Calculated properties

Ba2CuAgNi2F12 (C2) / PBEsol / unit cell volume: 561.6 Å³ / number of atoms in the cell: 36
RbCrI3 (C2/m) / r2SCAN / unit cell volume (Z = 4): 792.5 Å³
RuCuAl4 (I422) / PET-OMat-S (machine-learned potential) / unit cell volume (12 atoms): 188.2 Å³
Co4Rh3Ir2 (C2/m) / r2SCAN / unit cell volume (Z = 2): 230.4 Å³
CsRbPdS2 (Imm2) / HSE06 / unit cell volume (10 atoms): 281.4 Å³ / volume per atom: 28.14 Å³
SnO2 (P3_221) / PBEsol / unit cell volume: 148.0 Å³ / number of formula units Z: 3
epsilon-FeSi (P2_13) / PET-MAD-S 1.6 (machine-learned potential) / unit cell volume (Z = 4): 85.68 Å³
MgCdTe2 (Cm) / PBEsol / unit cell volume: 1082 Å³ / number of atoms in the cell: 32
NaCaAlCl6 (P312) / r2SCAN+rVV10 / unit cell volume (Z = 1): 219.3 Å³
NbTa2 (P-3m1) / PET-OMat-S (machine-learned potential) / unit cell volume: 54.89 Å³ / number of atoms in the cell: 3
SrCu2O3 (Pmmn) / MACE-MPA-0 (machine-learned potential) / unit cell volume (12 atoms): 163.8 Å³
CrFeRh2 (Pmmm) / SevenNet-0 (machine-learned potential) (remark: doubtful: it relaxed to a cell whose proportions differ from the given one's by over 8%) / unit cell volume (4 atoms): 54.63 Å³ / volume per atom: 13.66 Å³